First-principles data

PBEsol gives NaInO2 [I-42d] (remark: doubtful: it relaxed to a cell whose proportions differ from the given one's by over 8%) a unit cell volume of 251.7 Å³ and a number of atoms in the cell of 16. PBEsol gives smithsonite (ZnCO3) [R-3c] a unit cell volume (hexagonal axes) of 280.5 Å³ and a number of formula units Z of 6.